Simulation summary

[r2SCAN] Zr4SnS8 in R-3m: average volume per atom = 24 Å³/atom
[PET-OMat-S (machine-learned potential)] nickel germanide Ni2Ge in P63/mmc, No. 194, (0001) in-plane biaxial strain of +1%: average volume per atom = 12 Å³/atom
[PET-OMat-S (machine-learned potential)] Ru2CoPt4Cu intermetallic in P4/mmm, No. 123, (001) in-plane biaxial strain of -1%: average volume per atom = 14 Å³/atom
[HSE06] barium tungsten oxide Ba2WO5 in Pnma, No. 62, (001) in-plane biaxial strain of +0.5%: average volume per atom = 15 Å³/atom
[r2SCAN] LaPtZn intermetallic in P-62m, No. 189: average volume per atom = 22 Å³/atom
[SevenNet-l3i5 (machine-learned potential)] B6P2AsSb3 in P3m1, No. 156: average volume per atom = 15 Å³/atom
[r2SCAN] Hf4CuZn3 intermetallic in P4/mmm, No. 123: average volume per atom = 17 Å³/atom
[r2SCAN] Mn2FePtNi8 intermetallic in Cm, No. 8, (100) in-plane biaxial strain of -1.6%: average volume per atom = 11 Å³/atom